Simulation summary

DFT-HSE06 gives Cs2Mg3SnP4 (space group Cm) a theoretical energy gap of 0.78 eV.
DFT-r2SCAN gives Am₂O₇Zr₂ pyrochlore an occupation n_2p per O atom of 4.9 and a VBM-referenced center of mass of the occupied O 2p partial DOS of -4.09 eV.
DFT-r2SCAN predicts that orthorhombic Al₆O₁₁Sr₂ (space group Pnnm, no. 58) (600 K) has a κ_L along a in a single 100 nm grain of 2.4 W/m·K, a grain-interior phonon thermal conductivity parallel to b at 100 nm grain size of 1.5 W/m·K and a c-axis lattice thermal conductivity of a single 100 nm grain of 2.5 W/m·K.
DFT-r2SCAN gives LaPdSbO6 (space group P312) an energy separation between the two highest valence bands of 0.02 eV.
WC predicts that tetragonal F₄NaSc (space group P4/mmm, no. 123) has an electron effective mass of 3.08 m_0.
a fit to the RPA's screening (on r2SCAN's bands) predicts that orthorhombic Ge₂HN₃ (space group Cmc2₁, no. 36) has an inverse range of the dielectric screening of 1.36 Å⁻¹.
HLE17 predicts that orthorhombic Ag₂HfRb₂S₄ (space group C222, no. 21) has a theoretical energy gap of 3.01 eV.
r2SCAN+rVV10 predicts that orthorhombic Hg₂MgS₃ (space group Cmc2₁, no. 36) has a ratio of bulk to shear moduli (K/G) of 3.96, a speed of sound (longitudinal) of 3.71 km s⁻¹, a transverse elastic wave velocity v_t of 1.61 km s⁻¹, a v_m of 1.82 km s⁻¹, a T_D of 187 K and a minimal lattice thermal conductivity (k_min) of 0.46 W/m·K.
HSE06 + spin-orbit coupling predicts that mobile holes (h⁺) in cubic Ge₂In₆O₉Pt (space group Fm-3m, no. 225) has a maximum PF/τ at 300 K of 15 ×10¹⁰ W/(m K² s), a maximum PF/τ at 600 K of 17 ×10¹⁰ W/(m K² s) and a maximum PF/τ at 900 K of 18 ×10¹⁰ W/(m K² s).
DFT-r2SCAN gives tetragonal Pd₂₃Pt₆Sb (space group I4/mmm, no. 139) a D(E_F) with spin-orbit interaction of 1.39 per eV per atom.
DFT-r2SCAN predicts that orthorhombic O₁₂Sc₂W₃ (space group Pbcn, no. 60) has a ratio of bulk to shear moduli (K/G) of 1.41, a speed of sound (longitudinal) of 3.93 km s⁻¹, a transverse elastic wave velocity v_t of 2.37 km s⁻¹, a v_m of 2.63 km s⁻¹, a T_D of 296 K and a minimal lattice thermal conductivity (k_min) of 0.69 W/m·K.
r2SCAN+rVV10 predicts that 1L-MoSe₂ supported on NbS₂ has an unrelaxed work of separation W_sep of 0.372 J/m², an interfacial spacing of 3.156 Å, a contact work function of 6.294 eV and a shift of the vacuum level caused by the 2D overlayer of -0.714 eV.